First-principles data

Rb₂Na₄Ag₂SO₃ in Pm was studied in DFT (PBEsol), where its cell volume V (12 atoms) equals 255.5 Å³. CaSc₇V₇O₂₈(SO₄) in Fmm2 was studied in hybrid DFT (HSE06), where its cell volume V equals 2262 Å³, its number of formula units Z equals 4 and its volume per atom equals 11.78 Å³. CrB-type tantalum monoboride was studied in r²SCAN-L, where its cell volume V equals 90.33 Å³, its number of atoms in the cell equals 8 and its volume per atom equals 11.29 Å³. Ti6Sb2O in C2/m was studied in SevenNet-0 (machine-learned potential), where its cell volume V equals 302.8 Å³, its number of formula units Z equals 2 and its volume per atom equals 16.82 Å³. Within WC, BaNiS₂ in P4/nmm is found to have a cell volume V of 166.7 Å³ and a number of formula units Z of 2. Within DFT (PBE), LuAgSSe in I4₁md is found to have a cell volume V of 363.8 Å³ and a number of formula units Z of 4. L12-ordered CoPt₃ was studied in BEEF-vdW, where its cell volume V (4 atoms) equals 59.66 Å³. BaAgO₂ in P4/mmm was studied in SevenNet-l3i5 (machine-learned potential), where its cell volume V equals 70.27 Å³, its number of atoms in the cell equals 4 and its volume per atom equals 17.57 Å³.